DFT results

Ba2Mg2As3 (C2/m), holes by r2SCAN with spin–orbit coupling (remark: The undoped crystal's own electrons and holes change the coefficient by 10 μV/K or more up to 10¹⁸ per cm³ at 600 K and up to 10¹⁹ at 900 K, and the second set's often at heavier doping and lower temperature too. Those values hang on the gap, and on giving electrons and holes the same relaxation time. r2SCAN usually makes a gap too narrow) => Seebeck coefficient α for a doping density of 1e+18/cm³ at 600 K 417 μV/K, Seebeck coefficient α for a doping density of 1e+19/cm³ at 600 K 389 μV/K, Seebeck coefficient α for a doping density of 1e+20/cm³ at 600 K 196 μV/K
Ca7NbSi2N9 (P2_1/m), p-type carriers by HSE06 with spin–orbit coupling => Seebeck coefficient α for a doping density of 1e+18/cm³ at 600 K 698 μV/K, Seebeck coefficient α for a doping density of 1e+19/cm³ at 600 K 500 μV/K, Seebeck coefficient α for a doping density of 1e+20/cm³ at 600 K 304 μV/K, Seebeck coefficient α for a doping density of 1e+21/cm³ at 600 K 124 μV/K